r2SCAN run on ordered ZrTa1.5Nb0.5N [P4mm] finished: density of states N(E) averaged over approximately EF ± 0.2 eV = 0.613 states/eV per atom